Compound, Space group, Method, Result
Ti₁₅In₆Bi₂As, Fmmm, r²SCAN, unit-cell volume 1756 Å³; number of atoms in the cell 96
Na₂ZnS₂, P4̄2m, r²SCAN+rVV10, unit-cell volume 224.6 Å³; number of formula units Z 2
In₃BiPt, Cm, r²SCAN, unit-cell volume (Z = 2) 266.5 Å³; volume per atom 26.65 Å³
Mg₂CdZnSe₄, I4̄2m, PBEsol, unit-cell volume 409.5 Å³; number of formula units Z 2; volume per atom 25.59 Å³